DFT results

formula & space group & functional & result \\
\hline
ThNi & Pnma & DFT-r2SCAN & number of electrons in occupied 6d states per Th atom 3.0; band center ε_6d − EF of occupied Th states -2.26 eV; number of electrons in occupied 5f states per Th atom 0.5; band center ε_5f − EF of occupied Th states -1.69 eV; number of electrons in occupied 3d states per Ni atom 8.8; band center ε_3d − EF of occupied Ni states -2.25 eV \\
FeSi-type OsSi & - & DFT-r2SCAN & number of electrons in occupied 5d states per Os atom 7.2; normalized first moment of the occupied Os 5d projected density of states about the VBM -3.64 eV; number of electrons in occupied 3p states per Si atom 2.7; normalized first moment of the occupied Si 3p projected density of states about the VBM -5.34 eV \\
Y6PtSe2S3 & C2/m & DFT-r2SCAN & number of electrons in occupied 4d states per Y atom 2.1; number of electrons in occupied 5d states per Pt atom 8.9; band center ε_5d − EF of occupied Pt states -3.73 eV; number of electrons in occupied 4p states per Se atom 4.6; band center ε_4p − EF of occupied Se states -4.93 eV; number of electrons in occupied 3p states per S atom 4.7 \\
Y8CoIr2 & C2/m & DFT-r2SCAN & number of electrons in occupied 4d states per Y atom 2.0; band center ε_4d − EF of occupied Y states -1.76 eV; number of electrons in occupied 3d states per Co atom 8.0; band center ε_3d − EF of occupied Co states -1.84 eV; number of electrons in occupied 5d states per Ir atom 8.1; band center ε_5d − EF of occupied Ir states -2.92 eV \\
EuSe2O5 & P-1 & DFT-r2SCAN & number of electrons in occupied 5d states per Eu atom 0.9; band center ε_5d − EF of occupied Eu states -5.01 eV; number of electrons in occupied 4f states per Eu atom 6.6; band center ε_4f − EF of occupied Eu states -0.69 eV; number of electrons in occupied 4p states per Se atom 2.2; band center ε_4p − EF of occupied Se states -6.27 eV \\
Ti6Ga3Al & P21/m & DFT-r2SCAN & number of electrons in occupied 3d states per Ti atom 2.9; band center ε_3d − EF of occupied Ti states -1.43 eV; number of electrons in occupied 4s states per Ga atom 1.2; band center ε_4s − EF of occupied Ga states -6.92 eV; number of electrons in occupied 4p states per Ga atom 2.5; band center ε_4p − EF of occupied Ga states -2.79 eV \\
Ce4AmN5 & I4/mmm & DFT-r2SCAN & number of electrons in occupied 5f states per Am atom 6.4; band center ε_5f − EF of occupied Am states -0.68 eV; number of electrons in occupied 2p states per N atom 3.9; band center ε_2p − EF of occupied N states -2.85 eV \\
Li8CuN3 & C2/m & DFT-r2SCAN & number of electrons in occupied 3d states per Cu atom 9.5; normalized first moment of the occupied Cu 3d projected density of states about the VBM -2.53 eV; number of electrons in occupied 2p states per N atom 4.9; normalized first moment of the occupied N 2p projected density of states about the VBM -2.01 eV \\